Simulation summary

When Mn4Sn4O13 (F-43m) is calculated with PBE+U, the cell volume V (Z = 4) is 986.2 Å³. When GeI4K2 (Fmmm, #69) is calculated with PET-MAD-S 1.6+D3(BJ) (machine-learned potential), the cell volume V (28 atoms) is 1178 Å³ and the volume per atom is 42.08 Å³. We ran PBEsol on HfO6Sr2Zr (Pmm2, #25) and found that its cell volume V is 139.8 Å³, its number of atoms in the cell is 10 and its volume per atom is 13.98 Å³. When AgCo4Nb (F-43m, #216) is calculated with LDA (remark: doubtful), the cell volume V is 281.9 Å³ and the number of formula units Z is 4. We ran PET-MAD-S 1.6 (machine-learned potential) on Pb2MgSnTe4 (R3m) and found that its cell volume V (hexagonal axes, 24 atoms) is 773.9 Å³. When defect pyrochlore O3PbTc is calculated with r2SCAN, the cell volume V is 1115 Å³, the number of atoms in the cell is 80 and the volume per atom is 13.94 Å³. When Br2Cd (P63mc, #186) is calculated with PBE+D3+SOC, the cell volume V is 174.8 Å³ and the number of formula units Z is 2. When FeRu (P4/mmm) is calculated with MACE-MPA-0 (machine-learned potential), the cell volume V is 25.20 Å³, the number of formula units Z is 1 and the volume per atom is 12.60 Å³.